First-principles data

We ran r²SCAN on CePd2Ge (Pnma) and found that its volume dependence of the magnetic moment, ∂ln m/∂ln V is 0.88 and its incompressibility K is 105 GPa.

We ran r2SCAN+U on ZnCoAl4O8 (F-43m) and found that its volume dependence of the magnetic moment, ∂ln m/∂ln V is 0.03 and its incompressibility K is 212 GPa.

We ran r²SCAN on Ni8In2P (P4/mmm) and found that its volume dependence of the magnetic moment, ∂ln m/∂ln V is 5.69 and its incompressibility K is 182 GPa.

We ran r²SCAN on CoRhZnGa (F-43m) and found that its volume dependence of the magnetic moment, ∂ln m/∂ln V is 1.96 and its incompressibility K is 171 GPa.

We ran r²SCAN on MnNb3S6 (P6322) and found that its volume dependence of the magnetic moment, ∂ln m/∂ln V is 0.37 and its incompressibility K is 70.5 GPa.

We ran r²SCAN on MgVCoRu (F-43m) and found that its volume dependence of the magnetic moment, ∂ln m/∂ln V is 9.53 and its incompressibility K is 166 GPa.

When Zr2Mn3Ni (R-3m) is calculated with r²SCAN, the volume dependence of the magnetic moment, ∂ln m/∂ln V is 0.96 and the incompressibility K is 109 GPa.

When Hf4TaZn3 (P4/mmm) is calculated with r²SCAN, the volume dependence of the magnetic moment, ∂ln m/∂ln V is 5.34 and the incompressibility K is 128 GPa.

We ran r²SCAN on LaYMn4Si4 (P4/mmm) and found that its volume dependence of the magnetic moment, ∂ln m/∂ln V is 0.80 and its incompressibility K is 88.5 GPa.

When Nb6FeGa2 (P-62m) is calculated with r²SCAN, the volume dependence of the magnetic moment, ∂ln m/∂ln V is 19.6 and the incompressibility K is 169 GPa.

When GdCdGa (P-62m) is calculated with r²SCAN, the volume dependence of the magnetic moment, ∂ln m/∂ln V is 0.04 and the incompressibility K is 71.9 GPa.

We ran r²SCAN on CuMnSnS4 (Imma) and found that its volume dependence of the magnetic moment, ∂ln m/∂ln V is 0.55 and its incompressibility K is 80.6 GPa.

When La4Mg3Co2 (P2/m) is calculated with r²SCAN, the volume dependence of the magnetic moment, ∂ln m/∂ln V is 1.34 and the incompressibility K is 35.3 GPa.

When TiNiPtGa (I-4m2) is calculated with r²SCAN, the volume dependence of the magnetic moment, ∂ln m/∂ln V is 0.36 and the incompressibility K is 192 GPa.

We ran r²SCAN on CrNi6Zn (P4/mmm) and found that its volume dependence of the magnetic moment, ∂ln m/∂ln V is 2.24 and its incompressibility K is 194 GPa.

When La6Ga2Sn (Immm) is calculated with r²SCAN, the volume dependence of the magnetic moment, ∂ln m/∂ln V is -6.85 and the incompressibility K is 36.9 GPa.

We ran r²SCAN on triiron aluminide (Fe3Al) (I4/mmm) and found that its volume dependence of the magnetic moment, ∂ln m/∂ln V is 0.68.

We ran r2SCAN+rVV10 on anti-Th3P4-type Nd4Bi3 (remark: 4f moments left out) and found that its volume dependence of the magnetic moment, ∂ln m/∂ln V is 3.86 and its incompressibility K is 57.2 GPa.

When Fe6ZnP4 (Amm2) is calculated with r²SCAN, the volume dependence of the magnetic moment, ∂ln m/∂ln V is 2.69 and the incompressibility K is 119 GPa.

When ScVCo (Imma) is calculated with r²SCAN, the volume dependence of the magnetic moment, ∂ln m/∂ln V is 17.6 and the incompressibility K is 113 GPa.

When VCr3Pd12 (P4/mmm) is calculated with r²SCAN, the volume dependence of the magnetic moment, ∂ln m/∂ln V is 0.65 and the incompressibility K is 170 GPa.

When HoMn12 (I-4m2) is calculated with r²SCAN (remark: 4f moments left out), the volume dependence of the magnetic moment, ∂ln m/∂ln V is 0.73 and the incompressibility K is 67.1 GPa.

When Sr3NiRh2O9 (P-3m1) is calculated with r2SCAN+U, the volume dependence of the magnetic moment, ∂ln m/∂ln V is 0.03 and the incompressibility K is 160 GPa.

When vanadium sesquisulfide (V2S3) (P21/c) is calculated with r²SCAN, the volume dependence of the magnetic moment, ∂ln m/∂ln V is 0.92 and the incompressibility K is 69.3 GPa.